We ran r2SCAN+rVV10 on monoclinic NbS3 in P21/c, #14 and found that its hole DOS effective mass is 5.5 m0, its hole effective density of states (Nv) at 300 K is 3.2e+20 cm⁻³ and its E(VB) − E(VB−1) is 0.00 eV.

We ran r2SCAN+rVV10 on monoclinic BiBr2Cl in C2/m, #12 and found that its hole DOS effective mass is 2.4 m0, its hole effective density of states (Nv) at 300 K is 9.6e+19 cm⁻³ and its E(VB) − E(VB−1) is 0.10 eV.